Calculated properties

NiAs-type IrSn (space group P63/mmc) was studied in r2SCAN, where its critical temperature for superconductivity with Coulomb parameter μ* = 0.10 equals 0.19 K and its critical temperature for superconductivity with Coulomb parameter μ* = 0.16 equals 0.00 K.
Within r2SCAN, Ti2MnPt (space group P4/mmm) is found to have a critical temperature for superconductivity with Coulomb parameter μ* = 0.10 of 1.8 K and a critical temperature for superconductivity with Coulomb parameter μ* = 0.16 of 0.57 K.
V3B4 (space group Immm) was studied in r2SCAN, where its critical temperature for superconductivity with Coulomb parameter μ* = 0.10 equals 0.00 K and its critical temperature for superconductivity with Coulomb parameter μ* = 0.16 equals 0.00 K.
Within r2SCAN, Sc4Se3S2 (space group C2/m) is found to have a critical temperature for superconductivity with Coulomb parameter μ* = 0.10 of 0.69 K and a critical temperature for superconductivity with Coulomb parameter μ* = 0.16 of 0.00 K.
Zr4Zn2O (space group C2/m) was studied in r2SCAN, where its critical temperature for superconductivity with Coulomb parameter μ* = 0.10 equals 8.0 K and its critical temperature for superconductivity with Coulomb parameter μ* = 0.16 equals 4.8 K.
BaGe (space group Cmcm) was studied in r2SCAN, where its critical temperature for superconductivity with Coulomb parameter μ* = 0.10 equals 0.00 K and its critical temperature for superconductivity with Coulomb parameter μ* = 0.16 equals 0.00 K.
Zr4NiP (space group P4/mcc) was studied in r2SCAN, where its critical temperature for superconductivity with Coulomb parameter μ* = 0.10 equals 3.6 K and its critical temperature for superconductivity with Coulomb parameter μ* = 0.16 equals 1.5 K.
TiW3 (space group P4/mmm) was studied in PBEsol+SOC, where its critical temperature for superconductivity with Coulomb parameter μ* = 0.10 equals 0.93 K and its critical temperature for superconductivity with Coulomb parameter μ* = 0.16 equals 0.14 K.
Cu2Sb (space group P4/nmm) was studied in r2SCAN, where its critical temperature for superconductivity with Coulomb parameter μ* = 0.10 equals 0.00 K and its critical temperature for superconductivity with Coulomb parameter μ* = 0.16 equals 0.00 K.
CsCl-type ScIr was studied in PBEsol+SOC, where its critical temperature for superconductivity with Coulomb parameter μ* = 0.10 equals 0.00 K and its critical temperature for superconductivity with Coulomb parameter μ* = 0.16 equals 0.00 K.
Within PBEsol+SOC, Pt5AgP (space group P4/mmm) is found to have a critical temperature for superconductivity with Coulomb parameter μ* = 0.10 of 1.2 K and a critical temperature for superconductivity with Coulomb parameter μ* = 0.16 of 0.33 K.
Ti4GaC3 MAX phase was studied in r2SCAN, where its critical temperature for superconductivity with Coulomb parameter μ* = 0.10 equals 0.00 K and its critical temperature for superconductivity with Coulomb parameter μ* = 0.16 equals 0.00 K.